{"compound": "LaRhPb", "space_group": "P-62m", "method": "r2SCAN", "maximum ρλ over the transport axes [×10⁻¹⁶ Ω m²]": 21.6}
{"compound": "FeRu5Ga6", "space_group": "Immm", "method": "r2SCAN", "maximum ρλ over the transport axes [×10⁻¹⁶ Ω m²]": 29.0}
{"compound": "Rh4ZnAl3", "space_group": "Pmmm", "method": "r2SCAN", "maximum ρλ over the transport axes [×10⁻¹⁶ Ω m²]": 24.8}
{"compound": "Ba2Zn3Bi4", "space_group": "Cmce", "method": "r²SCAN+rVV10", "maximum ρλ over the transport axes [×10⁻¹⁶ Ω m²]": 131}
{"compound": "Mo2Ir5Pd", "space_group": "Amm2", "method": "r2SCAN", "maximum ρλ over the transport axes [×10⁻¹⁶ Ω m²]": 15.4}
{"compound": "Y6PtTe5", "space_group": "C2/m", "method": "r²SCAN+rVV10", "maximum ρλ over the transport axes [×10⁻¹⁶ Ω m²]": 99.9}
{"compound": "Y8Rh5C12", "space_group": "C2/m", "method": "r2SCAN", "maximum ρλ over the transport axes [×10⁻¹⁶ Ω m²]": 74.8}
{"compound": "Ce2AuSi3", "space_group": "P-6m2", "method": "r2SCAN", "maximum ρλ over the transport axes [×10⁻¹⁶ Ω m²]": 33.5}
{"compound": "La2PtAl6Ge4", "space_group": "R-3m", "method": "r2SCAN", "maximum ρλ over the transport axes [×10⁻¹⁶ Ω m²]": 77.6}
{"compound": "LaNiCuAl5", "space_group": "Imm2", "method": "r2SCAN", "maximum ρλ over the transport axes [×10⁻¹⁶ Ω m²]": 18.5}
{"compound": "Sr5Pd6P6", "space_group": "Pmma", "method": "r2SCAN", "maximum ρλ over the transport axes [×10⁻¹⁶ Ω m²]": 71.9}
{"compound": "CePtSi2", "space_group": "Cmcm", "method": "r2SCAN", "maximum ρλ over the transport axes [×10⁻¹⁶ Ω m²]": 27.3}
{"compound": "CeZrTaN3", "space_group": "P21/m", "method": "r2SCAN", "maximum ρλ over the transport axes [×10⁻¹⁶ Ω m²]": 44.1}
{"compound": "Mg2In6Sn", "space_group": "P-1", "method": "r2SCAN", "maximum ρλ over the transport axes [×10⁻¹⁶ Ω m²]": 15.4}
{"compound": "Ag5Sn2Se7", "space_group": "C2", "method": "r²SCAN+rVV10", "maximum ρλ over the transport axes [×10⁻¹⁶ Ω m²]": 77.7}
{"compound": "PtAuGa2", "space_group": "C2/m", "method": "r2SCAN", "maximum ρλ over the transport axes [×10⁻¹⁶ Ω m²]": 19.3}
{"compound": "Zr4Fe3Ru", "space_group": "P4/mmm", "method": "r2SCAN", "maximum ρλ over the transport axes [×10⁻¹⁶ Ω m²]": 44.3}
{"compound": "RhAl5", "space_group": "I4/mcm", "method": "r2SCAN", "maximum ρλ over the transport axes [×10⁻¹⁶ Ω m²]": 28.2}
{"compound": "LaNiPtZn", "space_group": "R3m", "method": "r2SCAN", "maximum ρλ over the transport axes [×10⁻¹⁶ Ω m²]": 25.7}
{"compound": "La6Ru2Rh", "space_group": "C2/m", "method": "r2SCAN", "maximum ρλ over the transport axes [×10⁻¹⁶ Ω m²]": 29.3, "spin polarization P of the electric current [%]": 31}
{"compound": "Ca2Co2Ni15", "space_group": "R-3m", "method": "r2SCAN", "maximum ρλ over the transport axes [×10⁻¹⁶ Ω m²]": 15.3, "spin polarization P of the electric current [%]": 68}
{"compound": "TiNb11", "space_group": "Cmmm", "method": "r2SCAN", "maximum ρλ over the transport axes [×10⁻¹⁶ Ω m²]": 7.55}
{"compound": "Y6As3P2Te", "space_group": "C2/m", "method": "r2SCAN", "maximum ρλ over the transport axes [×10⁻¹⁶ Ω m²]": 49.0}
{"compound": "Mn8Si", "space_group": "Fmm2", "method": "r2SCAN", "maximum ρλ over the transport axes [×10⁻¹⁶ Ω m²]": 16.1, "spin polarization P of the electric current [%]": 3}
{"compound": "Sr2PdAu3Ga4", "space_group": "P-4m2", "method": "r2SCAN", "maximum ρλ over the transport axes [×10⁻¹⁶ Ω m²]": 32.2}
{"compound": "HfZrRh", "space_group": "P4/nmm", "method": "r2SCAN", "maximum ρλ over the transport axes [×10⁻¹⁶ Ω m²]": 19.4}
{"compound": "YGa4Al", "space_group": "Pmma", "method": "r2SCAN", "maximum ρλ over the transport axes [×10⁻¹⁶ Ω m²]": 15.6}
{"compound": "Ti3As2", "space_group": "Pnma", "method": "r2SCAN", "maximum ρλ over the transport axes [×10⁻¹⁶ Ω m²]": 46.6}
{"compound": "ScCo2In", "space_group": "Pmma", "method": "r2SCAN", "maximum ρλ over the transport axes [×10⁻¹⁶ Ω m²]": 130}
{"compound": "Y3CuAl3Sn2", "space_group": "P-62m", "method": "r2SCAN", "maximum ρλ over the transport axes [×10⁻¹⁶ Ω m²]": 26.0}
{"compound": "ZrNb4Mo5", "space_group": "P4/mmm", "method": "r2SCAN", "maximum ρλ over the transport axes [×10⁻¹⁶ Ω m²]": 9.46}
{"compound": "RuNb3S6", "space_group": "P6322", "method": "r2SCAN", "maximum ρλ over the transport axes [×10⁻¹⁶ Ω m²]": 192}